formula, symmetry, theory, unit cell volume (hexagonal axes) [Å³], number of atoms in the cell, volume per atom [Å³]
Ba2SrWO6, R-3, PET-OMAD-S (machine-learned potential), 468.4, 30, 15.61